Calculated properties

With AM05, we obtain for SrMg2As2O8 [P-3] a unit cell volume of 208.4 Å³ and a number of formula units Z of 1.

With TM, we obtain for defect stannite CdIn2Te4 a unit cell volume (14 atoms) of 485.3 Å³.

Calculations on LaYAgCu [F-43m] with PBEsol yield a conventional cell volume (16 atoms) of 373.9 Å³.

With rVV10, we obtain for TaNb5C3S6 [Cm] a cell volume V of 490.4 Å³ and a number of atoms in the cell of 30.

Calculations on CsGaSe2-mC64 with r2SCAN+rVV10 yield a unit-cell volume of 2019 Å³, a number of formula units Z of 16 and a volume per atom of 31.55 Å³.

Calculations on SrCe2O4 [R-3m] with r²SCAN yield a unit cell volume (hexagonal axes, 21 atoms) of 342.1 Å³ and a volume per atom of 16.29 Å³.

With LDA, we obtain for Cd2PCl [P3m1] a unit cell volume (Z = 1) of 103.2 Å³ and a volume per atom of 25.79 Å³.

Calculations on TiZrZn2 [P4/mmm] with r²SCAN yield a volume of the conventional unit cell of 66.94 Å³ and a number of formula units Z of 1.

With PBEsol, we obtain for Li3Ti8O16 [P-4m2] a unit cell volume (Z = 1) of 291.7 Å³.

With HSE06, we obtain for KSrCaBiO5 [Imm2] a cell volume of 290.7 Å³ and a number of atoms in the cell of 18.

Calculations on HfCo4Zn2Ge [P4/mmm] with vdW-DF2 yield a conventional cell volume (8 atoms) of 109.1 Å³.

With vdW-DF-cx, we obtain for Bi3O4Cl [C2/c] a unit cell volume (32 atoms) of 551.7 Å³.

Calculations on L10 NiPt [P4/mmm] with EAM (force field) yield a volume of the conventional unit cell (Z = 1) of 25.21 Å³ and a volume per atom of 12.61 Å³.

Calculations on Zr2MnZn6 [P-3m1] with r²SCAN yield a cell volume V (9 atoms) of 144.3 Å³ and a volume per atom of 16.03 Å³.

Calculations on Mn2Ge3O8 [C2/m] with r2SCAN+U+rVV10 yield a unit cell volume of 276.4 Å³ and a number of atoms in the cell of 26.

With PBEsol, we obtain for ReB3 [R-3m] a cell volume V (hexagonal axes) of 215.4 Å³, a number of atoms in the cell of 24 and a volume per atom of 8.976 Å³.

Calculations on Sr7Ca3 [P-1] with PBEsol yield a volume of the unit cell of 483.2 Å³, a number of atoms in the cell of 10 and a volume per atom of 48.32 Å³.

Calculations on CaRh2GaSi [I4mm] with LAK yield a volume of the conventional unit cell (10 atoms) of 179.9 Å³ and a volume per atom of 17.99 Å³.

With rev-vdW-DF2, we obtain for SnSbF5 [P1] a unit-cell volume of 225.9 Å³, a number of formula units Z of 2 and a volume per atom of 16.14 Å³.

Calculations on InGaSe2 [P-1] with r²SCAN yield a cell volume V (8 atoms) of 222.4 Å³.

With r²SCAN, we obtain for Ni3Pd2Pt [P-1] a unit-cell volume (12 atoms) of 156.5 Å³ and a volume per atom of 13.04 Å³.

With r²SCAN, we obtain for LaMo3B3 [Pm-3n] a unit cell volume (Z = 2) of 219.2 Å³ and a volume per atom of 15.66 Å³.

With PBEsol, we obtain for CrRu2 [Pnma] a cell volume V (Z = 4) of 153.9 Å³ and a volume per atom of 12.82 Å³.

With MACE-MPA-0 (machine-learned potential), we obtain for NbW7 [Im-3m] a volume of the unit cell of 260.2 Å³ and a number of atoms in the cell of 16.